DFT results

* La5Sn2Ge [Pbam]: r2SCAN meta-GGA lattice constant a 8.663 Å, lattice constant b 12.97 Å, lattice constant c 4.765 Å, density 6.232 g/cm³, mean distance to the nearest neighbour 3.151 Å, shortest distance between two atoms 3.014 Å